Calculated properties

With r²SCAN, we obtain for Li4(OH)3Br (space group P21/m) an energy separation ΔE to the next valence band of 0.00 eV. Calculations on monoclinic C16H18O3 (space group P21, No. 4) with r²SCAN+rVV10 yield an effective mass of electrons at an angle of 25° to [101] of 1.3 m_0 and an electron m* (∥ b) of 1.7 m_0.